DFT-LDA gives CsCl-type CoSi a unit cell volume of 20.36 Å³ and a number of atoms in the cell of 2.
TM predicts that BaAuPdGe2 in I-4m2 (remark: doubtful: the cell isn't fully relaxed) has a cell volume of 213.1 Å³ and a number of formula units Z of 2.
GFN1-xTB (tight binding) predicts that GaAl$_2$P$_2$As in Imm2 has a unit-cell volume (Z = 2) of 262.9 Å³.
DFT (PBE) predicts that Li3As in Fm-3m has a volume of the unit cell of 233.1 Å³, a number of atoms in the cell of 16 and a volume per atom of 14.57 Å³.
MACE-MPA-0+D3(BJ) (machine-learned potential) gives Sc$_6$TaNbO$_{14}$ in C2 a cell volume V (44 atoms) of 517.3 Å³.
DFT (PBEsol) predicts that Fe$_3$Cu$_3$C$_2$ in R32 has a unit-cell volume (hexagonal axes, Z = 3) of 240.1 Å³.
PET-OMAD-S (machine-learned potential) gives pyrochlore La2Hf2O7 in Fd-3m a volume of the conventional unit cell of 1247 Å³ and a number of formula units Z of 8.
r2SCAN meta-GGA predicts that Ti$_3$WRu$_3$ in R$\bar{3}$ has a conventional cell volume (hexagonal axes, Z = 6) of 615.3 Å³.
r2SCAN+rVV10 predicts that Hg$_2$GeTe$_4$ in Pmn2$_1$ has a unit cell volume of 465.6 Å³ and a number of atoms in the cell of 14.
SevenNet-l3i5 (machine-learned potential) gives wurtzite ZnO a unit-cell volume of 49.66 Å³, a number of atoms in the cell of 4 and a volume per atom of 12.42 Å³.
r2SCAN meta-GGA gives Pt4SnSi3S4 in P1 a volume of the conventional unit cell of 206.1 Å³ and a number of formula units Z of 1.
r2SCAN meta-GGA gives Sc$_2$ZrRh$_4$Zn in R$\bar{3}$m a unit cell volume (hexagonal axes) of 383.0 Å³, a number of atoms in the cell of 24 and a volume per atom of 15.96 Å³.
DFT (PBEsol) predicts that PtGe$_2$ in Pnnm has a cell volume of 104.5 Å³, a number of atoms in the cell of 6 and a volume per atom of 17.42 Å³.
r2SCAN meta-GGA predicts that 1H-CaAlSi has a volume of the unit cell (3 atoms) of 67.20 Å³ and a volume per atom of 22.40 Å³.
r2SCAN meta-GGA gives SrBa$_3$Au$_4$ in P3m1 a conventional cell volume (8 atoms) of 322.2 Å³ and a volume per atom of 40.27 Å³.
r2SCAN+rVV10 gives RbAgUSe$_3$ in Cmcm a unit cell volume (24 atoms) of 682.3 Å³ and a volume per atom of 28.43 Å³.